Simulation summary

compound & space group & method & result \\
\hline
ScGeSe & P4/nmm & r2SCAN meta-GGA & plasma energy ħω_p along a 6.5 eV; Drude plasma energy ħω_p in the c direction 1.4 eV \\
scandium cobalt carbide ScCoC$_{2}$ & P4/nmm, no. 129 & r2SCAN meta-GGA & plasma energy ħω_p 2.8 eV; square root of the mean-square Fermi velocity 0.52 ×10⁶ m/s; logarithmic average phonon frequency ω$_{log}$ 40 meV; ħω̄_2 55 meV; electron-phonon coupling constant λ times mean square phonon energy 310 meV²; phonon energy at which the cumulative electron-phonon coupling λ(ω) reaches half its total 42 meV \\